DFT results

intermetallic WCo8 in I4/mmm / r2SCAN+rVV10 / density of states within about 0.4 eV of the Fermi energy 1.043 states/eV per atom / degree of spin polarisation around E_F -42.47 % / largest local spin magnetic moment μ_spin 1.731 μB
AlCo6P4 in P-6m2 / PBEsol / density of states within about 0.4 eV of the Fermi energy 0.587 states/eV per atom / shear modulus (VRH average) 90.68 GPa / VRH-averaged elastic modulus E 241.2 GPa / elastic stiffness c11 383.0 GPa / elastic stiffness c12 151.5 GPa / elastic stiffness c13 185.6 GPa
ordered Mg0.25Hg0.75Se in Pm-3m / PBEsol / density of states within about 0.4 eV of the Fermi energy 0.352 states/eV per atom / maximum zone-centre phonon frequency ω_max of the modelled cell 169.0 1/cm
intermetallic Nb2Co2Cu in P4/mbm / r2SCAN / density of states within about 0.4 eV of the Fermi energy 0.791 states/eV per atom / shear modulus (VRH average) 68.24 GPa / VRH-averaged elastic modulus E 184.2 GPa / elastic stiffness c11 260.7 GPa / elastic stiffness c12 156.4 GPa / elastic stiffness c13 182.1 GPa
vanadium titanium tungsten sulfide V2TiWS8 in Pmm2 / PBEsol+SOC / density of states within about 0.4 eV of the Fermi energy 0.503 states/eV per atom / largest local spin magnetic moment μ_spin 0.750 μB / highest atom-resolved orbital moment m_L in absolute value 0.003 μB
MgLaIr2Ge2 in P-3m1, Zr substituting for La, 1 in 6 / SCAN+rVV10 / density of states within about 0.4 eV of the Fermi energy 0.588 states/eV per atom
barium lanthanum oxide Ba5LaO6 in C2/m, point defect He_i⁰, 36-atom cell / BEEF-vdW / density of states within about 0.4 eV of the Fermi energy 0.203 states/eV per atom
VMo3Se7Te in P3m1 / rev-vdW-DF2 / density of states within about 0.4 eV of the Fermi energy 0.253 states/eV per atom / degree of spin polarisation around E_F -13.07 % / largest local spin magnetic moment μ_spin 0.826 μB